DFT results

At the rev-vdW-DF2 level, hydrogen bromide phase III [Cmc2_1, #36] shows a conventional cell volume of 178.1 Å³, a number of atoms in the cell of 8 and a volume per atom of 22.27 Å³.
At the r2SCAN level, MgZnS2 [P-4m2, #115] shows a conventional cell volume (4 atoms) of 84.40 Å³ and a volume per atom of 21.10 Å³.
According to r²SCAN+rVV10, Bi3O2S3 [Cmce, #64] has a conventional cell volume (64 atoms) of 1299 Å³.
At the r²SCAN+rVV10 level, RbKGeBr4 [I4mm, #107] shows a conventional cell volume of 488.7 Å³ and a number of formula units Z of 2.
At the PBEsol level, orthorhombic PtSi [Pnma] shows a conventional cell volume of 119.1 Å³ and a number of formula units Z of 4.
At the revPBE level, GaAl6P7 [R3m, #160] shows a conventional cell volume (hexagonal axes) of 892.9 Å³ and a number of atoms in the cell of 42.
According to r2SCAN, Hf2Cr3Si [P6_3/mmc, #194] has a conventional cell volume (12 atoms) of 180.1 Å³.
At the r2SCAN level, trigonal barium disilicide shows a conventional cell volume (Z = 1) of 76.48 Å³ and a volume per atom of 25.49 Å³.